[r2SCAN] CsMgCl₃·6H₂O (space group No. 15): band gap E_g neglecting spin-orbit coupling (r2SCAN) = 5.57 eV
[r2SCAN] Sn3I4Br2 (space group P-3m1): band gap E_g neglecting spin-orbit coupling (r2SCAN) = 1.90 eV